crystal, space group, theory, remark, net magnetic moment [μB/formula unit]
monoclinic Cu2O(SeO3), -, r2SCAN+U, -, 0.00
hexagonal LiCaAs, "P63/mmc, no. 194", r2SCAN+rVV10, -, 0.00
Nb3Fe, C2/m, DFT (r2SCAN), another spin order may be lower, 1.20
tetragonal Cu2Si2O5, "I422, no. 97", r2SCAN+U+rVV10, -, 0.00
orthorhombic LiSr2Sn3, "Cmcm, no. 63", r2SCAN+rVV10, -, 0.00
orthorhombic HfTi2VO8, "C222, no. 21", DFT (LDA), another spin order may be lower, 0.99
monoclinic V6MoRh5, "P2/m, no. 10", DFT (r2SCAN), -, 0.00
HfZrVTe6, Cm, PBE+D3(BJ), another spin order may be lower, 1.57
tetragonal Cu2Co2PtNi, "P4/mmm, no. 123", hybrid DFT (HSE06), another spin order may be lower, 5.63
tetragonal YZrCo2, "P4/mmm, no. 123", r2SCAN-L, other calculations of this phase find no net moment, 1.30
CdMn2SiO6, P-3m1, optB88-vdW, not the ground state, 8.00
LaGeNbSe5, P1, r2SCAN+rVV10, -, 0.00
NiAs-type FeO, -, r2SCAN+rVV10, -, 0.00
AmO2, Fm-3m, DFT (LDA), "doubtful: a missing or small moment may come from starting with too little spin, or none", 0.00
orthorhombic Co4Pd3Ni, "Immm, no. 71", SCAN+rVV10, another spin order may be lower, 9.35
orthorhombic Sc3Au2In2, "Cmmm, no. 65", DFT (r2SCAN), -, 0.00
Mo3Ir3Si, P63/m, r2SCAN+rVV10, -, 0.00
rhombohedral ScBe3As3, "R-3, no. 148", DFT (r2SCAN), -, 0.00
orthorhombic Y2Mo3O12, "Pbcn, no. 60", r2SCAN+U, -, 0.00
orthorhombic MnFe5PtPd, "Amm2, no. 38", DFT (PBEsol), another spin order may be lower, 17.54
trigonal K2Ge(PO4)2, "P-3, no. 147", r2SCAN+rVV10, -, 0.00
monoclinic AgCuSb2S4, "P21/m, no. 11", r2SCAN+D4, -, 0.00
cubic Fe7Mo, "Im-3m, no. 229", DFT (LDA), another spin order may be lower, 13.48
triclinic KSr4GdYAl(BO3)6, "P1, no. 1", DFT (r2SCAN), the magnetic order is undecided, 7.00
SrCoF4, I4/mcm, PBE+U, other calculations of this phase find no net moment, 3.0
rhombohedral LaMnP2, "R-3m, no. 166", PBEsol+SOC, another spin order may be lower, 2.57
MnPd2Te, Fm-3m, DFT (r2SCAN), -, 0.00
orthorhombic MnFeInGa, "Pmmm, no. 47", DFT (LDA), another spin order may be lower, 4.31
monoclinic KLaGeSe4, "P21, no. 4", r2SCAN+rVV10, -, 0.00
LiRhAl2, Fm-3m, DFT (r2SCAN), -, 0.00
orthorhombic MoAu5, "Cmmm, no. 65", DFT (PBEsol), not the ground state, 1.83
monoclinic Rh2InAs, "P21, no. 4", r2SCAN+rVV10, -, 0.00